With r²SCAN+U, we obtain for Ba5Cr3O13 (barium chromium oxide) (P21) a unit cell volume (42 atoms) of 740.5 Å³ and a volume per atom of 17.63 Å³.
With optB86b-vdW, we obtain for Pd2Si (palladium silicide) (R-3m) a cell volume V (hexagonal axes, 18 atoms) of 267.9 Å³.
Calculations on CoCuBi (F-43m) with PET-OMat-S (machine-learned potential) yield a volume of the conventional unit cell of 229.7 Å³ and a number of atoms in the cell of 12.
With PET-OMat-S+D3(BJ) (machine-learned potential), we obtain for Hf3ZrS8 (C2/m) a unit-cell volume of 516.0 Å³ and a number of formula units Z of 2.
With r²SCAN, we obtain for Y2Ir4ZnSi3 (yttrium iridium zinc silicide) (P-4m2) a unit-cell volume (10 atoms) of 167.5 Å³.
Calculations on the Ba-Ni-Zn compound BaNiZn (P4/nmm) with r²SCAN+rVV10 yield a conventional cell volume (Z = 2) of 156.7 Å³ and a volume per atom of 26.11 Å³.
Calculations on CsBiIn2Cl6 (cesium bismuth indium chloride) (R3) with r²SCAN+rVV10 yield a cell volume (hexagonal axes, Z = 3) of 1008 Å³ and a volume per atom of 33.59 Å³.
With GGA-PBE, we obtain for FeGa2Te4 (iron gallium telluride) (P-42m) a cell volume V of 218.6 Å³ and a number of formula units Z of 1.
Calculations on Mg5ZnO6 (Cmmm) with MACE-MPA-0 (machine-learned potential) yield a unit cell volume (24 atoms) of 233.6 Å³.
Calculations on Zr2Cu4Se3S3 (Cm) with HSE yield a conventional cell volume (24 atoms) of 491.8 Å³.
With r²SCAN+rVV10, we obtain for Ba2PdZn3As4 (barium palladium zinc arsenide) (P-4m2) a volume of the unit cell (Z = 1) of 223.6 Å³.
With MACE-MPA-0 (machine-learned potential), we obtain for Sr2FeTaO6 (strontium iron tantalum oxide) (P4/mmm) a unit-cell volume (10 atoms) of 131.3 Å³ and a volume per atom of 13.13 Å³.
With GGA-PBEsol, we obtain for Li2RbCsSSe (Amm2) a unit cell volume of 408.5 Å³ and a number of formula units Z of 2.
Calculations on InGa3Tl4Se8 (P3m1) with rev-vdW-DF2 yield a cell volume of 457.2 Å³ and a number of atoms in the cell of 16.
Calculations on Ca2Zn (I4/mcm) with r²SCAN+rVV10 yield a volume of the conventional unit cell of 367.1 Å³, a number of formula units Z of 4 and a volume per atom of 30.59 Å³.
With mBEEF, we obtain for the Ti-Ni-Pd compound Ti4NiPd (P4/mmm) a cell volume (Z = 1) of 90.53 Å³.
Calculations on PbK2ClF6 (Fm-3m) with rev-vdW-DF2 yield a conventional cell volume (40 atoms) of 863.8 Å³.
Calculations on MgZnSi2As4 (Ama2) with r²SCAN yield a volume of the unit cell of 728.0 Å³ and a number of atoms in the cell of 32.
Calculations on the Ta-Mo compound TaMo2 (Fmmm) with EAM (force field) yield a unit-cell volume of 195.3 Å³ and a number of atoms in the cell of 12.
With r²SCAN+rVV10, we obtain for Ir2CoSeS3 (R-3m) a cell volume V (hexagonal axes) of 740.9 Å³, a number of atoms in the cell of 42 and a volume per atom of 17.64 Å³.
Calculations on KLiTe (potassium lithium telluride) (P4/nmm) with r²SCAN yield a cell volume of 180.2 Å³, a number of atoms in the cell of 6 and a volume per atom of 30.03 Å³.
Calculations on the Ag-Sn compound Ag2Sn (Cmcm) with PET-OMAD-S (machine-learned potential) (remark: doubtful: it relaxed to a cell whose proportions differ from the given one's by over 8%) yield a unit-cell volume (12 atoms) of 228.6 Å³.
Calculations on NaZrIr5Si2 (sodium zirconium iridium silicide) (P4/mmm) with r²SCAN yield a unit cell volume of 144.4 Å³ and a number of formula units Z of 1.
With GGA-PBE, we obtain for the La-Co-In compound LaCoIn5 (P4/mmm) a unit cell volume (Z = 1) of 168.2 Å³.
With r²SCAN, we obtain for ScHBr2 (P63/mmc) a volume of the unit cell of 162.1 Å³, a number of formula units Z of 2 and a volume per atom of 20.26 Å³.
Calculations on K5TeCl3 (P-62m) with DFT-LDA yield a volume of the unit cell of 381.0 Å³ and a number of atoms in the cell of 9.
Calculations on the Hf-Zr-Ti-Sn compound HfZr4TiSn2 (C2/m) with GGA-PBEsol yield a cell volume V of 331.9 Å³ and a number of formula units Z of 2.
With RPBE, we obtain for FeSi (iron silicide) (Fm-3m) (remark: not the ground state) a unit cell volume of 107.6 Å³ and a number of formula units Z of 4.
Calculations on La2NiSi (P21/m) with r²SCAN yield a volume of the unit cell (40 atoms) of 969.2 Å³.
Calculations on the Ti-Ni-Cu-Al compound TiNiCuAl (F-43m) with HSE yield a cell volume of 207.2 Å³ and a number of atoms in the cell of 16.
Calculations on HfZr4C4 (hafnium zirconium carbide) (P-1) with r²SCAN yield a volume of the unit cell (Z = 2) of 260.3 Å³.
With r²SCAN, we obtain for FeRh2 (Cmmm) a cell volume (12 atoms) of 160.7 Å³.